We ran r²SCAN+rVV10 with HSE06 band edges on Al on Sn's site in AgCuCdSnSe4 (space group I-4) (in the growth that favours it most) and found that its formation energy with Fermi level at valence band top (charge 0) is 0.73 eV and its formation energy with Fermi level at valence band top (charge -1) is 0.76 eV. We ran r²SCAN with HSE06 band edges on a tin substitutional on arsenic (SnAs) in Ba3As2P4O16 (space group #15) (Δμ at the growth limit of lowest defect ΔH_f) (remark: further charges may be stable) and found that its formation energy with Fermi level at valence band top (charge +1) is -0.35 eV, its formation energy with Fermi level at valence band top (charge 0) is 1.99 eV and its formation energy with Fermi level at valence band top (charge -1) is 4.32 eV. We ran r²SCAN with HSE06 band edges on the aluminum self-interstitial (Al_i) in chalcopyrite AlCuSe2 (Δμ at the growth limit of lowest defect ΔH_f) and found that its formation energy with Fermi level at valence band top (charge +2) is 2.09 eV, its formation energy with Fermi level at valence band top (charge +1) is 2.76 eV, its formation energy with Fermi level at valence band top (charge 0) is 5.00 eV, its formation energy with Fermi level at valence band top (charge -1) is 6.57 eV and its formation energy with Fermi level at valence band top (charge -2) is 9.15 eV. When an aluminum vacancy defect (VAl) in AlZnLa3S7 (space group #173) (Δμ at the growth limit of lowest defect ΔH_f) is calculated with r²SCAN with HSE06 band edges (remark: further charges may be stable), the formation energy with Fermi level at valence band top (charge -3) is 7.53 eV.